DFT results

CaF2 [Pnma] / r2SCAN meta-GGA / magnetic moment: 0.00 μB per formula unit
La5Ge3C [P63/mcm] / r2SCAN meta-GGA / magnetic moment per formula unit: 0.00 μB